DFT results

Formula, Space group, Case, lab value, Theory, Result
cubic boron arsenide, -, -, -, r2SCAN meta-GGA, electronic dielectric permittivity εel (r2SCAN meta-GGA) 9.30
U3PtP3, No. 160, -, -, r2SCAN meta-GGA, calculated density 10.97 g cm⁻³; ΔE vs. competing phases 33 meV/atom; E_coh per atom 5.83 eV/atom; electronic density of states at the Fermi level N(EF) 0.87 per eV per atom
CdSn4Te5, No. 156, -, -, r²SCAN+rVV10, cell volume per atom 32.8 Å3/atom
BaCo2OS2, No. 59, -, -, r2SCAN meta-GGA, calculated density 4.57 g cm⁻³; E_coh per atom 4.76 eV/atom
CaIn2Te4, I422, -, -, r²SCAN+rVV10, calculated density 5.49 g cm⁻³; ΔE vs. competing phases 60 meV/atom; E_coh per atom 3.29 eV/atom
zinc-blende cadmium selenide, No. 216, start: r²SCAN, "band gap = 1.7 eV (zincblende, 300 K)", GW (G₀W₀@r²SCAN), calculated energy band gap 1.72 eV
zinc-blende ZnTe, -, under 2 GPa pressure, "ZnTe (F-43m) at ambient pressure: a = 6.1 Å (bulk); ZnTe (sphalerite, F-43m) at ambient pressure: density = 5645 kg/m³", DFT (PBEsol), unit-cell parameter a 5.996 Å; calculated density 5.946 g cm⁻³; ⟨dNN⟩ 2.596 Å; shortest Zn–X distance (X in the first shell) 2.596 Å; d_max from Zn to its first coordination shell 2.596 Å; ΔV/V -3.352 %
CoBeB, No. 189, -, -, r2SCAN meta-GGA, ΔEf -0.23 eV/atom